Computed values

formula, space group, method, result
Li₂ReO₃, No. 167, r²SCAN, electron effective mass in the ab plane 1.2 m0; c-axis electron effective mass 0.75 m0
C8H12F6N4O6S2Zn, P-1, r²SCAN+rVV10, electron effective mass at 3° from [01−1] 5.8 m0
BaCaFe₄O₈, No. 162, r²SCAN+U, electron effective mass in the ab plane 17 m0; c-axis electron effective mass 37 m0
YSiBO5, P31, r²SCAN, electron effective mass in the ab plane 3.4 m0; c-axis electron effective mass 2.6 m0
ScInSe3, Cmc21, r²SCAN+rVV10, c-axis electron effective mass 0.25 m0; m_e* along a 0.51 m0
hilgardite-3A (Ca2B5O9Cl·H2O), P1, r²SCAN, electron effective mass m_e* at 10° from a 0.53 m0; electron effective mass at 2° from the normal to the ac plane 0.64 m0; effective electron mass at 10° to the ab-plane normal 0.66 m0
C₁₀H₁₇NO₅S, No. 2, r²SCAN+rVV10, m_e* (9° from [001]) 7.9 m0; electron effective mass at 18° from [11−1] 27 m0; electron effective mass at 3° from [1−10] 39 m0
K₂Ca(SO₄)₂, No. 166, r²SCAN, electron effective mass in the ab plane 0.70 m0; c-axis electron effective mass 0.82 m0
Cu₂CdI₄, No. 111, r²SCAN+rVV10, electron effective mass in the ab plane 0.25 m0; c-axis electron effective mass 0.26 m0
TaP2NCl12, C2/c, r²SCAN+rVV10, electron effective mass at 16° from [10−1] 3.3 m0; electron effective mass at 10° from [101] 5.5 m0; m_e*[010] 8.6 m0
K5V3F14, Cccm, r²SCAN+U, m_e*[010] 33 m0; m_e* along a 33 m0
CeBr₃ (cerium bromide), No. 176, r²SCAN+U, c-axis electron effective mass 27 m0
Cu3Ni(OH)6Cl2, R-3m, r²SCAN+U, electron effective mass in the ab plane 22 m0; c-axis electron effective mass 18 m0
Cs₆CaF₈, No. 148, r²SCAN, electron effective mass in the ab plane 0.59 m0; c-axis electron effective mass 0.67 m0
RaU(PO₄)₂, No. 15, r²SCAN+U, c-axis electron effective mass 28 m0
Li₆Zr₆HCl₁₈, No. 1, r²SCAN, electron effective mass m_e* at 6° from a 17 m0; m_e* (19° from [001]) 21 m0
Na3Y3US8, R-3m, r²SCAN, electron effective mass in the ab plane 7.5 m0
SrAgBiTe₃, No. 11, r²SCAN+rVV10, m_e*[010] 0.12 m0; electron effective mass m_e* at 3° from a 0.38 m0; effective electron mass at 3° to the ab-plane normal 4.7 m0
C₂₄H₁₆Cl₄Cu₂FeN₈, No. 2, r²SCAN+rVV10, electron effective mass at 22° from [1−1−1] 2.9 m0; electron effective mass at 18° from [110] 8.9 m0; electron effective mass at 19° from [1−11] 12 m0
Zn₂MnO₄, No. 95, r²SCAN+U, electron effective mass in the ab plane 27 m0; c-axis electron effective mass 1.9 m0
Li₃Y₂MnS₆, No. 2, r²SCAN, electron effective mass at 7° from [10−1] 0.88 m0; electron effective mass at 13° from [111] 1.1 m0; electron effective mass at 16° from [1−11] 7.4 m0
Cs₂AgZn₂F₇, No. 139, r²SCAN, electron effective mass in the ab plane 0.56 m0; c-axis electron effective mass 0.83 m0
Bi₄V₂O₁₁, No. 8, r²SCAN, electron effective mass along [10−1] 3.1 m0; electron effective mass along [101] 4.4 m0; m_e*[010] 7.6 m0
LiDyO₂, No. 62, r²SCAN, m_e*[010] 0.55 m0; c-axis electron effective mass 1.2 m0; m_e* along a 3.2 m0